Compound, Symmetry, Theory, Remark, Result
hexagonal FeGe, P6/mmm, vdW-DF2, in its own antiferromagnetic order, total magnetic moment per formula unit 0.00 μB
Gd3Sc2Al3O12, P1, r2SCAN, the magnetic order is undecided, total spin moment per formula unit 7.0 μB